r2SCAN+rVV10 with HSE06 band edges predicts that N replacing S (NS) in orthorhombic PdS$_{2}$ has a no. of unpaired e⁻ (charge 0) of 1 and a no. of unpaired e⁻ (charge -1) of 0.00.
r2SCAN with HSE06 band edges predicts that Li replacing Mg (LiMg) in tilasite (CaMg(AsO$_{4}$)F) (remark: further charges may be stable) has a no. of unpaired e⁻ (charge 0) of 1 and a no. of unpaired e⁻ (charge -1) of 0.00.
r2SCAN with HSE06 band edges gives interstitial H in AlVO4 (C2/m) a no. of unpaired e⁻ (charge +1) of 0.00 and a no. of unpaired e⁻ (charge 0) of 1.
r2SCAN with HSE06 band edges gives La replacing Ba (LaBa) in rhombohedral NaBa$_{3}$TaO$_{6}$ (No. 167) (remark: further charges may be stable) a no. of unpaired e⁻ (charge +1) of 0.00 and a no. of unpaired e⁻ (charge 0) of 1.
r2SCAN+rVV10 with HSE06 band edges predicts that La replacing Ba (LaBa) in tetragonal BaAl$_{2}$Te$_{4}$ (No. 125) (remark: further charges may be stable) has a no. of unpaired e⁻ (charge +1) of 0.00 and a no. of unpaired e⁻ (charge 0) of 1.
r2SCAN with HSE06 band edges gives interstitial F ($\mathrm{F_{i}}$) in orthorhombic La(CN$_{2}$)F (No. 63) a no. of unpaired e⁻ (charge 0) of 1 and a no. of unpaired e⁻ (charge -1) of 0.00.
r2SCAN+rVV10 with HSE06 band edges gives Mg replacing La (MgLa) in alpha-La$_{2}$S$_{3}$ (4c lattice site at (0.26, 0.25, 0.96) in reduced coordinates) a no. of unpaired e⁻ (charge +1) of 0.00, a no. of unpaired e⁻ (charge 0) of 1 and a no. of unpaired e⁻ (charge -1) of 0.00.
r2SCAN with HSE06 band edges gives Mn replacing Zn (MnZn) in cubic Zn$_{4}$Se$_{3}$S (No. 215) a no. of unpaired e⁻ (charge 0) of 5.
r2SCAN+rVV10 with HSE06 band edges gives F on O's site in Au2O(SeO3)2 (Pba2) (site 2a at 0 0 0.69) (remark: further charges may be stable) a no. of unpaired e⁻ (charge +1) of 0.00, a no. of unpaired e⁻ (charge 0) of 1 and a no. of unpaired e⁻ (charge -1) of 2.
r2SCAN with HSE06 band edges predicts that a Sc-on-Mo antisite (ScMo) in orthorhombic Sc$_{2}$Mo$_{3}$O$_{12}$ (8d site (0.14, 0.4, 0.38)) has a no. of unpaired e⁻ (charge +2) of 1, a no. of unpaired e⁻ (charge 0) of 1, a no. of unpaired e⁻ (charge -1) of 0.00, a no. of unpaired e⁻ (charge -2) of 1 and a no. of unpaired e⁻ (charge -3) of 0.00.
r2SCAN with HSE06 band edges gives a vacant W site (VW) in double perovskite Ba$_{2}$MgWO$_{6}$ (No. 225) a no. of unpaired e⁻ (charge +4) of 0.00, a no. of unpaired e⁻ (charge +3) of 1, a no. of unpaired e⁻ (charge +1) of 1, a no. of unpaired e⁻ (charge 0) of 0.00 and a no. of unpaired e⁻ (charge -1) of 1.
r2SCAN with HSE06 band edges predicts that N replacing O (NO) in monoclinic Dy$_{2}$OS$_{2}$ (No. 14) has a no. of unpaired e⁻ (charge +3) of 0.00, a no. of unpaired e⁻ (charge +2) of 1, a no. of unpaired e⁻ (charge +1) of 0.00 and a no. of unpaired e⁻ (charge -1) of 0.00.
r2SCAN with HSE06 band edges gives Ru replacing Si (RuSi) in zinc-blende GeSi (remark: further charges may be stable) a no. of unpaired e⁻ (charge 0) of 0.00 and a no. of unpaired e⁻ (charge -1) of 1.
r2SCAN+rVV10 with HSE06 band edges gives a Te-on-Zn antisite (TeZn) in rhombohedral Zn$_{4}$TeSe$_{3}$ (No. 160) (crystallographic site 3a located at 0, 0, 0.49) (remark: further charges may be stable) a no. of unpaired e⁻ (charge +1) of 1, a no. of unpaired e⁻ (charge 0) of 0.00, a no. of unpaired e⁻ (charge -1) of 1 and a no. of unpaired e⁻ (charge -2) of 0.00.
r2SCAN+rVV10 with HSE06 band edges predicts that interstitial Ca ($\mathrm{Ca_{i}}$) in orthorhombic Sr$_{2}$CaP$_{2}$ (No. 72) (remark: further charges may be stable) has a no. of unpaired e⁻ (charge +2) of 0.00, a no. of unpaired e⁻ (charge +1) of 1 and a no. of unpaired e⁻ (charge 0) of 2.
r2SCAN with HSE06 band edges predicts that interstitial O ($\mathrm{O_{i}}$) in zircon-type YAsO$_{4}$ has a no. of unpaired e⁻ (charge +2) of 0.00, a no. of unpaired e⁻ (charge +1) of 1, a no. of unpaired e⁻ (charge 0) of 0.00, a no. of unpaired e⁻ (charge -1) of 1 and a no. of unpaired e⁻ (charge -2) of 0.00.
r2SCAN+rVV10 with HSE06 band edges gives Te vacancy in Bi2O2(TeO3) (Aem2) (remark: further charges may be stable) a no. of unpaired e⁻ (charge +2) of 2, a no. of unpaired e⁻ (charge +1) of 1, a no. of unpaired e⁻ (charge -1) of 1 and a no. of unpaired e⁻ (charge -4) of 0.00.
r2SCAN with HSE06 band edges predicts that Hf replacing Nb (HfNb) in R-Nb$_{2}$O$_{5}$ has a no. of unpaired e⁻ (charge +2) of 1 and a no. of unpaired e⁻ (charge -1) of 0.00.
r2SCAN with HSE06 band edges gives N replacing O (NO) in tetragonal Mg$_{2}$CdZnO$_{4}$ (No. 121) a no. of unpaired e⁻ (charge +1) of 2, a no. of unpaired e⁻ (charge 0) of 1 and a no. of unpaired e⁻ (charge -1) of 0.00.
r2SCAN with HSE06 band edges predicts that Zr replacing Lu (ZrLu) in scheelite LuNbO$_{4}$ (remark: further charges may be stable) has a no. of unpaired e⁻ (charge +1) of 0.00 and a no. of unpaired e⁻ (charge 0) of 1.
r2SCAN with HSE06 band edges gives a vacant I site (VI) in orthorhombic Li$_{2}$(OH)I (No. 62) a no. of unpaired e⁻ (charge +1) of 0.00, a no. of unpaired e⁻ (charge 0) of 1 and a no. of unpaired e⁻ (charge -1) of 0.00.
r2SCAN+rVV10 with HSE06 band edges gives Cr replacing Mg (CrMg) in rhombohedral MgCdTe$_{2}$ (No. 160) a no. of unpaired e⁻ (charge +1) of 3, a no. of unpaired e⁻ (charge 0) of 4 and a no. of unpaired e⁻ (charge -1) of 5.
r2SCAN with HSE06 band edges predicts that a vacant Y site (VY) in hexagonal Y$_{3}$CuGeSe$_{7}$ (No. 173) (remark: further charges may be stable) has a no. of unpaired e⁻ (charge +1) of 0.00, a no. of unpaired e⁻ (charge -2) of 1 and a no. of unpaired e⁻ (charge -3) of 0.00.
r2SCAN with HSE06 band edges predicts that Be replacing B (BeB) in hexagonal BaAl(BO$_{3}$)F$_{2}$ (No. 190) (remark: further charges may be stable) has a no. of unpaired e⁻ (charge 0) of 1 and a no. of unpaired e⁻ (charge -1) of 0.00.
r2SCAN with HSE06 band edges predicts that La on Ca's site in LiCa7Ge3H3 (Pnma) (site 8d at 0.09 0.11 0.94) has a no. of unpaired e⁻ (charge +1) of 0.00 and a no. of unpaired e⁻ (charge 0) of 1.
r2SCAN with HSE06 band edges predicts that interstitial Ge in Ca2Ge (Fm-3m) (remark: further charges may be stable) has a no. of unpaired e⁻ (charge +2) of 0.00 and a no. of unpaired e⁻ (charge +1) of 1.
r2SCAN with HSE06 band edges gives C replacing O (CO) in distorted-rutile NbO$_{2}$ (No. 88) (16f lattice site located at 0.01, 0.37, 0.99) (remark: further charges may be stable; The perfect crystal gains by a distortion that a defect or a carrier set off in another calculation, so it is probably unstable at 0 K, and these numbers are for the undistorted form) a no. of unpaired e⁻ (charge 0) of 0.00, a no. of unpaired e⁻ (charge -1) of 1 and a no. of unpaired e⁻ (charge -2) of 0.00.
r2SCAN with HSE06 band edges predicts that As replacing Se (AsSe) in monoclinic Sc$_{2}$Se$_{3}$ (No. 12) (crystallographic position 8j, x/a = 0.25, y/b = 0.34, z/c = 0.76) has a no. of unpaired e⁻ (charge +1) of 2, a no. of unpaired e⁻ (charge 0) of 1 and a no. of unpaired e⁻ (charge -1) of 0.00.
r2SCAN with HSE06 band edges gives Si replacing N (SiN) in monoclinic Y$_{2}$(CN$_{2}$)$_{3}$ (No. 12) (4i Wyckoff site with reduced coordinates (0.31, 0, 0.67)) (remark: further charges may be stable) a no. of unpaired e⁻ (charge +3) of 0.00, a no. of unpaired e⁻ (charge +2) of 1, a no. of unpaired e⁻ (charge +1) of 0.00 and a no. of unpaired e⁻ (charge -1) of 0.00.
r2SCAN with HSE06 band edges gives N on O's site in Ca2GeO4 (Pnma) (site 4c at 0.41 0.25 0.26) a no. of unpaired e⁻ (charge +3) of 2, a no. of unpaired e⁻ (charge +2) of 1, a no. of unpaired e⁻ (charge 0) of 1 and a no. of unpaired e⁻ (charge -1) of 0.00.
r2SCAN with HSE06 band edges gives W replacing Nb (WNb) in tetragonal DyNbO$_{4}$ a no. of unpaired e⁻ (charge +1) of 0.00 and a no. of unpaired e⁻ (charge 0) of 1.
r2SCAN+rVV10 with HSE06 band edges predicts that N replacing O ($\mathrm{N_{O}}$) in α-V$_{2}$O$_{5}$ (No. 59) (crystallographic site 4e, x/a = 0.25, y/b = 0.1, z/c = 0.49) has a no. of unpaired e⁻ (charge +3) of 0.00, a no. of unpaired e⁻ (charge +2) of 1, a no. of unpaired e⁻ (charge +1) of 0.00 and a no. of unpaired e⁻ (charge -1) of 0.00.